[r²SCAN] RbCdRhF6 [Imma]: number of 2p electrons per fluorine atom in filled states = 5.7, centroid of the occupied F 2p PDOS (E_VBM = 0) = -4.13 eV
[r²SCAN] Ca2Ir2Si [C2/c]: average Ca Bader charge = 1.36 e, average Ir Bader charge = -1.78 e, average Si Bader charge = 0.84 e